* RaWF6 (C2/m): r2SCAN+U other spins edge below the valence band top 3.23 eV, other spins edge above the conduction band bottom 1.00 eV
* Sr3Au2Sn2 (C2/m), (001) surface, 15.1 Å film: r2SCAN+D3(BJ)-ATM surface energy 0.83 J/m²
* Cs$_2$Ni$_3$S$_4$ (P6$_3$/mmc, No. 194), 300 K: r2SCAN+rVV10 lattice thermal conductivity 3.2 W/(m K), isotopically pure lattice thermal conductivity 3.3 W/(m K), lattice thermal conductivity in 100 nm grains 2.5 W/(m K), lattice thermal diffusivity 2.1 mm²/s, isochoric heat capacity 1.55 MJ/(m³ K), heat capacity weighted anharmonic linewidth percent of frequency 1.2
* Ca2PaRh2 (C2/c): r2SCAN resistivity times mean free path along worst axis 46.0 ×10⁻¹⁶ Ω m²